DFT results

According to r2SCAN+rVV10, germanium-arsenic-selenium glass (34 at.% Ge, 15 at.% As and 51 at.% Se) (remark: a learned potential made the glass) has a specific heat capacity in the harmonic approximation at 500 K of 0.321 J/(g K) and a specific heat capacity in the harmonic approximation at 600 K of 0.323 J/(g K).

At the r2SCAN meta-GGA level, MgRuIr₂Ga₄ (R-3m, #166) shows an absolute value of eQV_zz/h at the ruthenium nucleus of 13.0 MHz and a highest Ru NQR frequency of 3.89 MHz.

At the r2SCAN meta-GGA level, MoBe₃ (R-3m, #166) shows a magnetic moment of 0.00 μB per atom.

At the HSE06+D3 level, a sheet of InBr3 (C2/m) (1 layer) shows a cleaving energy of 0.13 J/m^2.

According to r2SCAN meta-GGA, Bi4V2O11 (Cm) has a largest ωLO among the polar modes of 971 cm^-1.

At the r2SCAN meta-GGA level, amorphous Al0.5In0.5O1.09N0.27 on GaN (remark: a learned potential made the glass) shows a density of the dielectric of 4.878 g/cm^3 and an optical dielectric constant of the insulator of 3.952.

At the r2SCAN+U shifted to the HSE06 gap level, Sr₂NbVO₆ (I4/m, #87) shows a no(589 nm) of 2.32 and a refractive index n in the crystallographic c direction at λ = 589 nm of 2.35.

According to HSE06 hybrid DFT, Si7C (Amm2) (-1% biaxial strain in the (010) plane) has a theoretical Eg of 0.00 eV.